evGW0@r2SCAN run on HgZn5SeTe5 in Cm, #8 finished: theoretical widest gap near the Fermi level = 1.558 eV, theoretical gap between filled and empty levels = 1.558 eV